| Crystal | Space group | Theory | Result |
|---|---|---|---|
| lead selenite | P2<sub>1</sub>/m, no. 11 | r2SCAN+rVV10 | conventional cell volume 155.4 Å³; number of atoms in the cell 10 |
| CsLiNiF<sub>6</sub> | P312, no. 149 | DFT (PBEsol) | conventional cell volume (Z = 1) 145.9 Å³ |
| Pb<sub>3</sub>O<sub>2</sub>(CO<sub>3</sub>) | P2<sub>1</sub>/m, no. 11 | r2SCAN+rVV10 | conventional cell volume (18 atoms) 302.4 Å³ |
| BaSrHg2O4 | Pnnm | DFT (r2SCAN) | conventional cell volume 351.2 Å³; number of formula units Z 2; volume per atom 21.95 Å³ |
| MgPtNbO<sub>6</sub> | P4<sub>2</sub>nm, no. 102 | DFT (r2SCAN) | conventional cell volume 201.2 Å³; number of atoms in the cell 18; volume per atom 11.18 Å³ |
| Sr2BiNbO6 | P4/mmm | DFT (PBE) | conventional cell volume (10 atoms) 155.9 Å³; volume per atom 15.59 Å³ |
| zinc tantalate | Imm2, no. 44 | r2SCANh | conventional cell volume (18 atoms) 215.5 Å³ |
| Co<sub>2</sub>NiRuSi<sub>8</sub> | P4/mmm, no. 123 | DFT (PBE) | conventional cell volume (12 atoms) 162.3 Å³; volume per atom 13.52 Å³ |
| hcp aluminum | - | DFT (r2SCAN) | conventional cell volume 32.06 Å³; number of atoms in the cell 2 |
| CrNi5Ir2 | Pbam | DFT (r2SCAN) | conventional cell volume 191.0 Å³; number of atoms in the cell 16 |
| hafnium digermanide | Cmcm, no. 63 | DFT (r2SCAN) | conventional cell volume (12 atoms) 213.5 Å³; volume per atom 17.79 Å³ |
| Tl3Y2SbSe6 | C2/m | r2SCAN+rVV10 | conventional cell volume (24 atoms) 684.0 Å³; volume per atom 28.50 Å³ |
| L12 Fe<sub>3</sub>Ge | - | DFT (PBEsol) | conventional cell volume (4 atoms) 46.03 Å³ |
| ordered Hf<sub>0.5</sub>Zr<sub>0.5</sub>WN<sub>2</sub>O<sub>2</sub> | Cm, no. 8 | DFT (PBEsol) | conventional cell volume (24 atoms) 330.2 Å³; volume per atom 13.76 Å³ |
| PdCu<sub>2</sub>Te<sub>6</sub> | P-31m, no. 162 | DFT (PBEsol) | conventional cell volume 208.0 Å³; number of formula units Z 1 |
| LiZn2AlO4 | I-42m | hybrid DFT (HSE06) | conventional cell volume 176.7 Å³; number of atoms in the cell 16 |